First-principles data

## Re/amorphous SiO$_{2}$ interface
r2SCAN with HSE06 band edges results
remark: a learned potential made the glass; doubtful
p-SBH: 5.013 eV

## Sb(0001)/Bi$_{2}$Se$_{3}$(0001)
r2SCAN+rVV10 with HSE06 band edges results
remark: this method failed a lab check: a barrier's change between two metals on one substrate
p-SBH: 1.18 eV

## amorphous Ga$_{0.5}$Si$_{0.5}$O$_{1.5}$N$_{0.17}$/GaN insulator-semiconductor interface
r2SCAN with hybrid band edges results
remark: a learned potential made the glass
valence band offset E$_{v}$(semiconductor) − E$_{v}$(insulator): 1.145 eV

## largely disordered NiY/amorphous Al$_{2}$O$_{3}$ interface, with 2 O/nm² at the interface
r2SCAN with HSE06 band edges results
remark: a learned potential made the glass; doubtful
p-SBH: 4.96 eV

## monolayer BiOBr on Cu(111)
r2SCAN+rVV10 with HSE06 band edges results
remark: this method failed a lab check: a barrier's change between two contacts, against spectra
p-SBH: 3.49 eV

## Tl$_{3}$Ti/amorphous HfO$_{2}$ interface
r2SCAN with HSE06 band edges results
remark: a learned potential made the glass; doubtful
p-SBH: 4.18 eV

## amorphous Al0.7Si0.3O1.65 on GaN
r2SCAN with hybrid band edges results
remark: a learned potential made the glass
valence band offset E$_{v}$(semiconductor) − E$_{v}$(insulator): 1.39 eV

## largely disordered BaHf/amorphous ZrO$_{2}$ interface, with 2 O/nm² at the interface
r2SCAN with HSE06 band edges results
remark: a learned potential made the glass; doubtful
p-SBH: 4.359 eV

## amorphous Ga$_{0.8}$Zn$_{0.2}$O$_{1.4}$/GaN insulator-semiconductor interface
r2SCAN with hybrid band edges results
remark: a learned potential made the glass
valence band offset E$_{v}$(semiconductor) − E$_{v}$(insulator): 1.326 eV

## Nb$_{2}$AlC(0001)/BiF$_{3}$(010)
r2SCAN+rVV10 with HSE06 band edges results
remark: this method failed a lab check: a barrier's change between two metals on one substrate
p-SBH: 4.94 eV

## crystalline Hf$_{3}$Au/amorphous ZrO$_{2}$ interface
r2SCAN with HSE06 band edges results
remark: a learned potential made the glass; doubtful
p-SBH: 4.296 eV

## largely disordered AlNi/amorphous HfO$_{2}$ interface, with 4.5 O/nm² at the interface
r2SCAN with HSE06 band edges results
remark: a learned potential made the glass; doubtful
p-SBH: 3.997 eV

## crystalline Tc3Zr on amorphous ZrO2 with 7 O/nm² between them
r2SCAN with HSE06 band edges results
remark: a learned potential made the glass; doubtful
p-SBH: 3.778 eV

## Fm-3m Cu(111) on C2/m BiSe2(100)
r2SCAN+rVV10 with HSE06 band edges results
remark: this method failed a lab check: a barrier's change between two metals on one substrate
p-SBH: 0.556 eV

## crystalline AlTi/amorphous HfO$_{2}$ interface, with 4.5 O/nm² at the interface
r2SCAN with HSE06 band edges results
remark: a learned potential made the glass; doubtful
p-SBH: 4.137 eV

## crystalline VW/amorphous HfO$_{2}$ interface, with 4.5 O/nm² at the interface
r2SCAN with HSE06 band edges results
remark: a learned potential made the glass; doubtful
p-SBH: 4.004 eV

## Ag$_{3}$Cr/amorphous SiO$_{2}$ interface
r2SCAN with HSE06 band edges results
remark: a learned potential made the glass; doubtful
p-SBH: 5.20 eV

## crystalline CrTi/amorphous HfO$_{2}$ interface, with 4.5 O/nm² at the interface
r2SCAN with HSE06 band edges results
remark: a learned potential made the glass; doubtful
p-SBH: 4.213 eV

## amorphous Nb0.9La0.1O2.4 on GaN
r2SCAN with hybrid band edges results
remark: a learned potential made the glass
valence band offset E$_{v}$(semiconductor) − E$_{v}$(insulator): 1.206 eV

## Pt3Ti on amorphous Al2O3
r2SCAN with HSE06 band edges results
remark: a learned potential made the glass; doubtful
p-SBH: 3.49 eV

## Sn$_{3}$Pt/amorphous ZrO$_{2}$ interface
r2SCAN with HSE06 band edges results
remark: a learned potential made the glass; doubtful
p-SBH: 3.65 eV

## crystalline Hf$_{3}$Ti/amorphous HfSiO$_{4}$ interface, with 7 O/nm² at the interface
r2SCAN with HSE06 band edges results
remark: a learned potential made the glass; doubtful
p-SBH: 4.858 eV

## Ti$_{3}$Pd/amorphous HfO$_{2}$ interface
r2SCAN with HSE06 band edges results
remark: a learned potential made the glass; doubtful
p-SBH: 4.286 eV

## Pt3Sc on amorphous Al2O3
r2SCAN with HSE06 band edges results
remark: a learned potential made the glass; doubtful
p-SBH: 3.73 eV